Computed values

r²SCAN+U run on Co3La4O10 [Fmm2] finished: transport spin polarisation = 100 %
r²SCAN run on BiCaO2U [I4mm] finished: transport spin polarisation = -41 %
r²SCAN+U run on MnOF [Pm] finished: transport spin polarisation = 100 %